Computed values

Compound  Symmetry  Functional  Result
Ga$_5$Al$_2$Sb$_7$  I-4m2  HSE06  theoretical minimum direct band gap 1.052 eV
Na2MgSi  F-43m  HSE06+D3  formation energy per atom -0.07 eV per atom
Ag2Au3Al2  C2/m  r2SCAN  zz component of the Ag electric-field-gradient tensor in its principal axis system -3.14 ×10²¹ V/m²; zz component of the Al electric-field-gradient tensor in its principal axis system 2.62 ×10²¹ V/m²; asymmetry parameter of the electric field gradient at Al 0.07; size of the Al NMR quadrupolar coupling C$_Q$ 9.30 MHz; position of the highest-frequency peak in the aluminum NQR spectrum 2.79 MHz
ScInSnF$_6$  P3m1  r²SCAN+rVV10 shifted to the HSE06 gap  static refractive index n(0) 1.79; ε$_∞$ 3.20; refractive index at a wavelength of 589 nm 1.84; birefringence Δn at long wavelengths 0.064; birefringence at 589 nm 0.073; ν$_d$ 20
Zr$_6$ON$_2$ (103) surface  Pnnm  r2SCAN  electron work function 3.16 eV
W$_{15}$CrRh$_{48}$  Fmm2  r2SCAN  maximum on-site magnetic moment 2.84 μB; net magnetization 0.00 T; magnitude of the spin polarisation P at the Fermi energy 0.00 %; magnetic energy difference ΔE = E$_{other}$ − E$_{FM}$ (lowest-energy other order) -6 meV per magnetic atom
Rh$_6$ZnIn$_5$  Cmmm  r2SCAN  DOS at the Fermi level 0.21 per eV per atom
TaAg$_8$  I4/mmm  EAM (force field)  average volume per atom 17.7 Å^3/atom